DFT results

| Formula | Functional | Remark | Static permittivity of the film along the normal |
|---|---|---|---|
| YOF(0001)/ZrN(100) | r2SCAN+rVV10 | this method missed its lab check | 11.3 |